First-principles data

According to DFT-PBEsol, thortveitite-type magnesium diphosphate (Mg2P2O7) has a lowest Γ-point phonon frequency excluding acoustic modes (imaginary reported as negative) of 70.03 1/cm, an αV/3 (300 K) of 6.587 10⁻⁶/K, a mode-averaged Grüneisen parameter at room temperature of 0.968, an isobaric heat capacity at room temperature of 179.9 J/(mol K) and an entropy S at T = 298.15 K of 170.3 J/(mol K). When Mg2P2O7 (P21/c) is measured, the heat capacity is 42.53 cal/(mol K) (298 K). When Mg2P2O7 (α, P21/c) is measured, the standard entropy is 154.8 J/(mol K) (298 K). At the DFT-r2SCAN level, strontium disulfide (SrS2) [I4/mcm] shows a lowest Γ-point phonon frequency excluding acoustic modes (imaginary reported as negative) of 87.38 1/cm, an αV/3 (300 K) of 14.09 10⁻⁶/K, a linear thermal expansivity normal to the c-axis at room temperature of 11.20 10⁻⁶/K, a CTE ∥ c at room temperature of 19.86 10⁻⁶/K, a mode-averaged Grüneisen parameter at room temperature of 1.405 and an isobaric heat capacity at room temperature of 70.02 J/(mol K). At the PET-OMAD-S (machine-learned potential) level, Nb₃Cu [Pm-3n] shows a lowest Γ-point phonon frequency excluding acoustic modes (imaginary reported as negative) of 69.25 1/cm, an αV/3 (300 K) of 12.30 10⁻⁶/K, a mode-averaged Grüneisen parameter at room temperature of 2.268, an isobaric heat capacity at room temperature of 99.04 J/(mol K) and an entropy S at T = 298.15 K of 157.04 J/(mol K). At the DFT-PBEsol level, K₂ScRuO₆ [Fm-3m] shows a lowest Γ-point phonon frequency excluding acoustic modes (imaginary reported as negative) of 142.9 1/cm, an αV/3 (300 K) of 8.356 10⁻⁶/K, a mode-averaged Grüneisen parameter at room temperature of 1.334, an isobaric heat capacity at room temperature of 203.7 J/(mol K) and an entropy S at T = 298.15 K of 204.0 J/(mol K). At the PET-OMAD-S (machine-learned potential) level, HfSi [Cmcm] shows a lowest Γ-point phonon frequency excluding acoustic modes (imaginary reported as negative) of 111.7 1/cm, an αV/3 (300 K) of 8.772 10⁻⁶/K, a mode-averaged Grüneisen parameter at room temperature of 1.690, an isobaric heat capacity at room temperature of 45.12 J/(mol K) and an entropy S at T = 298.15 K of 57.26 J/(mol K). At the DFT-PBEsol level, ordered Mg₀.₅Cd₀.₅SnP₂ [I-4] shows a lowest Γ-point phonon frequency excluding acoustic modes (imaginary reported as negative) of 66.11 1/cm, an αV/3 (300 K) of 3.924 10⁻⁶/K, a mode-averaged Grüneisen parameter at room temperature of 0.494, an isobaric heat capacity at room temperature of 89.92 J/(mol K) and an entropy S at T = 298.15 K of 123.28 J/(mol K). At the PET-OMAD-S (machine-learned potential) level, ordered In₀.₂Ga₀.₂Al₀.₆As [Imm2] shows a lowest Γ-point phonon frequency excluding acoustic modes (imaginary reported as negative) of 48.21 1/cm, an αV/3 (300 K) of 3.321 10⁻⁶/K, a mode-averaged Grüneisen parameter at room temperature of 0.401, an isobaric heat capacity at room temperature of 45.54 J/(mol K) and an entropy S at T = 298.15 K of 65.16 J/(mol K). At the PET-OMAD-S (machine-learned potential) level, 2H-AuAlO2 [P63/mmc] shows a lowest Γ-point phonon frequency excluding acoustic modes (imaginary reported as negative) of 60.51 1/cm, an αV/3 (300 K) of 7.503 10⁻⁶/K, a linear thermal expansivity normal to the c-axis at room temperature of 8.833 10⁻⁶/K, a CTE ∥ c at room temperature of 4.841 10⁻⁶/K, a mode-averaged Grüneisen parameter at room temperature of 1.471 and an isobaric heat capacity at room temperature of 75.08 J/(mol K).